First-principles data

As1 P2 Sc4 in Cmcm, no. 63 / DFT (r2SCAN) / energy above the hull (EAH) 29 meV per atom / cohesive energy (E_coh) 5.12 eV atom⁻¹ / total DOS at the Fermi energy 0.47 per eV per atom / unrenormalised electronic heat capacity coefficient 7.84 mJ/(mol K²) / crystal density 3.73 g/cm^3
tantalum chromium tungsten carbide (TaCrW2C3) in R3m, no. 160 / PBEsol+DMFT / Sommerfeld coefficient 11.235 mJ/(mol K²)
V2Se3Te in P-6m2 / PBEsol+DMFT / Sommerfeld coefficient 35.730 mJ/(mol K²)
Ru3IrNi2 in P3m1 / PBEsol+DMFT / Sommerfeld coefficient 24.906 mJ/(mol K²)
Ca1 Cr1 O7 P2 in P21/c, no. 14, element: Ca / a learned potential, harmonic, on a structure that the potential relaxed and DFT didn't / first phononic band gap edge ratio from a machine-learned interatomic potential (upper/lower, 1 when there is no gap) 1.03 / zero-point vibrational energy (ZPVE) from a machine-learning interatomic potential 92.4 meV per atom / vibrational entropy at 298 K from a machine-learning potential 178 J/(mol K) / Ca-projected average phonon frequency ⟨ω⟩ (ML potential) 190 cm⁻¹
intermetallic Y3MgZn2 in P4/mmm, no. 123 / DFT (r2SCAN) / energy above the hull (EAH) 1 meV per atom / cohesive energy (E_coh) 3.13 eV atom⁻¹ / total DOS at the Fermi energy 0.82 per eV per atom / unrenormalised electronic heat capacity coefficient 11.64 mJ/(mol K²) / crystal density 4.80 g/cm^3
hafnium platinum silicide (HfPtSi) in Pnma, no. 62 / DFT (PBEsol) / lowest Γ-point phonon frequency excluding acoustic modes (imaginary reported as negative) 76.93 cm⁻¹ / directionally averaged linear coefficient of thermal expansion (CTE) at room temperature 7.612 ×10⁻⁶ K⁻¹ / thermodynamic Grüneisen parameter γ_th at room temperature 2.002 / isobaric heat capacity C_p at room temperature 68.94 J/(mol K) / absolute entropy at 298.15 K 94.17 J/(mol K)
intermetallic Zr5Fe2 in C2/c, no. 15 / DFT (r2SCAN) / energy above the hull (EAH) 136 meV per atom / cohesive energy (E_coh) 5.35 eV atom⁻¹ / total DOS at the Fermi energy 1.02 per eV per atom / unrenormalised electronic heat capacity coefficient 16.87 mJ/(mol K²) / crystal density 6.79 g/cm^3
intermetallic Sc2RhAl in P4/mmm, no. 123 / DFT (r2SCAN) / energy above the hull (EAH) 65 meV per atom / cohesive energy (E_coh) 5.00 eV atom⁻¹ / total DOS at the Fermi energy 0.53 per eV per atom / unrenormalised electronic heat capacity coefficient 5.00 mJ/(mol K²) / crystal density 5.11 g/cm^3
NpOs2Si2 in I4/mmm / DFT (r2SCAN) / energy above the hull (EAH) 0.0 meV per atom / cohesive energy (E_coh) 6.69 eV atom⁻¹ / total DOS at the Fermi energy 0.48 per eV per atom / unrenormalised electronic heat capacity coefficient 5.65 mJ/(mol K²) / crystal density 13.23 g/cm^3 / ΔH_f (incl. SOC) -0.681 eV atom⁻¹
LaEuBr4 in C2/c / r²SCAN+rVV10 / energy above the hull (EAH) 0.0 meV per atom / cohesive energy (E_coh) 4.30 eV atom⁻¹ / total DOS at the Fermi energy 0.13 per eV per atom / unrenormalised electronic heat capacity coefficient 1.80 mJ/(mol K²) / crystal density 5.44 g/cm^3
intermetallic La2Pt4AgAl3 in P-4m2, no. 115 / DFT (r2SCAN) / energy above the hull (EAH) 60 meV per atom / cohesive energy (E_coh) 5.46 eV atom⁻¹ / total DOS at the Fermi energy 0.54 per eV per atom / unrenormalised electronic heat capacity coefficient 12.6 mJ/(mol K²) / crystal density 10.46 g/cm^3 / ΔH_f (incl. SOC) -1.017 eV atom⁻¹
silver nickel selenide (AgNiSe2) in R-3m, no. 166 / DFT (r2SCAN) / energy above the hull (EAH) 61 meV per atom / cohesive energy (E_coh) 3.36 eV atom⁻¹ / total DOS at the Fermi energy 0.42 per eV per atom / unrenormalised electronic heat capacity coefficient 4.00 mJ/(mol K²) / crystal density 6.48 g/cm^3
intermetallic NiRh2Ir in I4/mmm, no. 139 / DFT (r2SCAN) / energy above the hull (EAH) 14 meV per atom / cohesive energy (E_coh) 5.67 eV atom⁻¹ / total DOS at the Fermi energy 1.03 per eV per atom / unrenormalised electronic heat capacity coefficient 9.68 mJ/(mol K²) / crystal density 14.45 g/cm^3 / ΔH_f (incl. SOC) -0.010 eV atom⁻¹
B2H6 in P21/c / r²SCAN+rVV10 / heat capacity C_v at 50 K 20.8 J/(mol K) / heat capacity C_v at 100 K 39.2 J/(mol K) / heat capacity C_v at 200 K 55.2 J/(mol K) / heat capacity C_v at 298 K 71.2 J/(mol K) / heat capacity C_v at 600 K 115.2 J/(mol K) / heat capacity C_v at 1000 K 151.2 J/(mol K)
intermetallic Mg4PdPt3 in R-3m, no. 166 / DFT (r2SCAN) / energy above the hull (EAH) 17 meV per atom / cohesive energy (E_coh) 4.35 eV atom⁻¹ / total DOS at the Fermi energy 0.37 per eV per atom / unrenormalised electronic heat capacity coefficient 6.96 mJ/(mol K²) / crystal density 10.57 g/cm^3 / ΔH_f (incl. SOC) -0.820 eV atom⁻¹
glassy B20Fe75Zr5 / DFT (r2SCAN) (remark: a learned potential made the glass) / phonon entropy S_ph (T = 300 K) 3.02 k_B per atom / zero point energy E_ZP 48.7 meV per atom
MgIr3 in Cmmm / DFT (r2SCAN) / energy above the hull (EAH) 64 meV per atom / cohesive energy (E_coh) 5.99 eV atom⁻¹ / total DOS at the Fermi energy 0.76 per eV per atom / unrenormalised electronic heat capacity coefficient 7.12 mJ/(mol K²) / crystal density 17.31 g/cm^3 / ΔH_f (incl. SOC) -0.219 eV atom⁻¹
MgVCo4Ga2 in P4/mmm / PBEsol+DMFT / Sommerfeld coefficient 28.512 mJ/(mol K²)
intermetallic Pt2NiGa in I4/mmm, no. 139 / DFT (r2SCAN) / energy above the hull (EAH) 15 meV per atom / cohesive energy (E_coh) 5.17 eV atom⁻¹ / total DOS at the Fermi energy 0.49 per eV per atom / unrenormalised electronic heat capacity coefficient 4.60 mJ/(mol K²) / crystal density 15.6 g/cm^3 / ΔH_f (incl. SOC) -0.429 eV atom⁻¹
ZnPd2In in P4/mmm / PBEsol+DMFT / Sommerfeld coefficient 3.504 mJ/(mol K²)
molybdenum arsenide (MoAs2) in C2/m, no. 12 / DFT (r2SCAN) / lowest Γ-point phonon frequency excluding acoustic modes (imaginary reported as negative) 141.6 cm⁻¹ / directionally averaged linear coefficient of thermal expansion (CTE) at room temperature 8.205 ×10⁻⁶ K⁻¹ / thermodynamic Grüneisen parameter γ_th at room temperature 1.603 / isobaric heat capacity C_p at room temperature 71.01 J/(mol K) / absolute entropy at 298.15 K 87.99 J/(mol K)
intermetallic NbVIr2 in P4/mmm, no. 123 / DFT (r2SCAN) / energy above the hull (EAH) 30 meV per atom / cohesive energy (E_coh) 6.92 eV atom⁻¹ / total DOS at the Fermi energy 0.67 per eV per atom / unrenormalised electronic heat capacity coefficient 6.36 mJ/(mol K²) / crystal density 14.69 g/cm^3 / ΔH_f (incl. SOC) -0.582 eV atom⁻¹
CoSbO2(PO4) in P-1 / PET-OMat, harmonic, on a structure that the potential relaxed and DFT didn't / first phononic band gap edge ratio from a machine-learned interatomic potential (upper/lower, 1 when there is no gap) 1.14 / zero-point vibrational energy (ZPVE) from a machine-learning interatomic potential 79.3 meV per atom / vibrational entropy at 298 K from a machine-learning potential 161.1 J/(mol K)